Computed values

CuZn(110) coating on Ti-terminated TiB₂(0001) by r2SCAN+rVV10 → separation work 4.09 J/m², adhesion energy W_ad (capped at twice the metal's surface energy) 3.23 J/m², contact angle (CA) 0 degrees, interfacial separation 2.14 angstrom
Rh(111) coating on bixbyite-structured In₂O₃(110) by r2SCAN+rVV10 (remark: this method failed a lab check: a work of adhesion's change between two substrates) → separation work 1.87 J/m², adhesion energy W_ad (capped at twice the metal's surface energy) 1.87 J/m², contact angle (CA) 107 degrees
Fm-3m Al(100) on Fm-3m SrS(100) by r2SCAN+rVV10 (remark: this method failed a lab check: work of separation) → ideal work of separation (W_sep) 0.546 J/m²
P6/mmm TaB₂(0001) with a P6₃/mcm Zr₅Ge₃(0001) overlayer by r2SCAN+rVV10 → ideal work of separation (W_sep) 4.18 J/m², minimum interfacial distance 2.70 angstrom, contact potential difference Φ(Zr₅Ge₃) − Φ(TaB₂) -0.85 eV
Fd-3m CoCr₂O₄(110) with a Fd-3m Mg₂GeO₄(110) overlayer by r2SCAN+rVV10 → ideal work of separation (W_sep) 4.53 J/m², minimum interfacial distance 1.77 angstrom
R-3m Bi₂Te₃(0001) with a Pm-3m TaIr₃(110) overlayer by r2SCAN+rVV10 (remark: this method failed a lab check: work of separation) → ideal work of separation (W_sep) 2.82 J/m²
I4/mmm TaNi₂(001) with a P6₃/mmc Nb₂AlC(0001) overlayer by r2SCAN+rVV10 → ideal work of separation (W_sep) 5.18 J/m², minimum interfacial distance 2.36 angstrom, contact potential difference Φ(Nb₂AlC) − Φ(TaNi₂) -0.39 eV
R-3m KLaTe₂(01-12) with a Pm-3m HfIr₃(111) overlayer, fit 2 by r2SCAN+rVV10 (remark: this method failed a lab check: work of separation) → ideal work of separation (W_sep) 1.81 J/m²
CrCuP₂S₆ (2L) by r2SCAN+rVV10 → work of adhesion (W_ad) 0.281 J/m², shear stiffness K_s 14.0 GPa/nm, van der Waals gap (nucleus to nucleus) 3.117 angstrom
R-3 La4Ti3O12(0001) on P63/mmc WSe2(0001) by r2SCAN+rVV10 → ideal work of separation (W_sep) 0.496 J/m², minimum interfacial distance 3.22 angstrom, interfacial dipole energy -0.281 eV
F-43m GaAs(111)B with a R-3m RbLuSe₂(0001) overlayer by r2SCAN+rVV10 → ideal work of separation (W_sep) 0.600 J/m², minimum interfacial distance 3.43 angstrom, interfacial dipole energy -3.46 eV
Pm-3m RbCaF₃(110) with a Fm-3m Cu(110) overlayer by r2SCAN+rVV10 (remark: this method failed a lab check: work of separation) → ideal work of separation (W_sep) 0.775 J/m²